Computed values

SevenNet-0 (machine-learned potential) predicts that trigonal Al1 Cu1 V2 (space group P3m1) has a cell volume V (Z = 1) of 55.42 Å³ and a volume per atom of 13.86 Å³.